Computed values

formula; functional; band offset CBM(second layer) − CBM(first layer) [eV]; band offset VBM(first layer) − VBM(second layer) [eV]; calculated E_g(first layer) [eV]; calculated E_g(second layer) [eV]
Al0.0625Ga0.9375As0.9375Sb0.0625/AlGaAs (Al content 87.5%) on a (001) GaAs substrate; HSE06 + SOC; 0.138; 0.601; 1.226; 1.965